Simulation summary

Task: estimate the r²SCAN result for orthorhombic SrPd2Au10 (Fmmm, No. 69).
Answer: mean atoms-in-molecules (AIM) charge on Sr 1.52 e, mean atoms-in-molecules (AIM) charge on Pd -0.02 e and mean atoms-in-molecules (AIM) charge on Au -0.15 e

Task: estimate the r2SCAN+rVV10 result for BaAuCrTe3 (P21/m).
Answer: mean atoms-in-molecules (AIM) charge on Ba 1.37 e, mean atoms-in-molecules (AIM) charge on Au -0.31 e, mean atoms-in-molecules (AIM) charge on Cr 1.05 e and mean atoms-in-molecules (AIM) charge on Te -0.71 e

Task: estimate the r²SCAN result for tetragonal La2YIn (I4/mmm, No. 139).
Answer: mean atoms-in-molecules (AIM) charge on La 0.53 e, mean atoms-in-molecules (AIM) charge on Y 0.75 e and mean atoms-in-molecules (AIM) charge on In -1.82 e

Task: estimate the r2SCAN+rVV10 result for monoclinic Ca2Sb2S5 (P21/c, No. 14).
Answer: mean atoms-in-molecules (AIM) charge on Ca 1.54 e, mean atoms-in-molecules (AIM) charge on Sb 1.23 e and mean atoms-in-molecules (AIM) charge on S -1.11 e